ZrWSe2Te2 [P2/m, monoclinic] by r²SCAN+rVV10 => unit cell volume 151.0 Å³, number of formula units Z 1
Ga2AlAs3 [P3m1, trigonal] by DFT (PBEsol) => unit cell volume 138.0 Å³, number of formula units Z 1
BaSrGeS4 [P21/m, monoclinic] by MACE-MPA-0 (machine-learned potential) => unit cell volume 384.9 Å³, number of atoms in the cell 14, volume per atom 27.49 Å³
Ta2NbN3 [P-6] by PET-OMat-S (machine-learned potential) => unit cell volume (Z = 1) 69.87 Å³